Calculated properties

| compound | space group | system | method | isotopically pure lattice thermal conductivity [W/m·K] | CV per unit volume [MJ/(m³ K)] |
|---|---|---|---|---|---|
| BaGaSnH | P3m1, no. 156 | at a temperature of 600 K | r2SCAN | 3.4 | 1.56 |